Simulation summary

compound & symmetry & functional & Br 4p orbital occupancy per atom & band center ε_4p − E$_{VBM}$ of occupied Br states [eV] \\
\hline
C$_{13}$H$_9$BrO & P$\bar{1}$, no. 2 & r2SCAN+rVV10 & 5.0 & -2.13 \\